Simulation summary

We ran DFT (r2SCAN) on As1 Fe1 La1 O1 (space group P4/nmm) and found that its minimum La–O interatomic distance is 2.37 angstrom and its minimum Fe–As interatomic distance is 2.45 angstrom.

When C9H7ClN2O2 (space group P-1) is calculated with r²SCAN+rVV10, the minimum H–N interatomic distance is 1.01 angstrom, the minimum C–H interatomic distance is 1.07 angstrom, the dNN(C–C) is 1.20 angstrom, the minimum O–N interatomic distance is 1.24 angstrom, the minimum C–N interatomic distance is 1.34 angstrom and the minimum C–Cl interatomic distance is 1.74 angstrom.

When Ti4Zn3Al (space group Pmmm) is calculated with DFT (r2SCAN), the dNN(Ti–Ti) is 2.78 angstrom, the minimum Ti–Zn interatomic distance is 2.79 angstrom and the minimum Zn–Al interatomic distance is 2.80 angstrom.

When Ag1 Bi1 Cl6 Rb2 (space group I4/m) is calculated with r²SCAN+rVV10, the minimum Ag–Cl interatomic distance is 2.65 angstrom, the minimum Bi–Cl interatomic distance is 2.70 angstrom and the minimum Rb–Cl interatomic distance is 3.34 angstrom.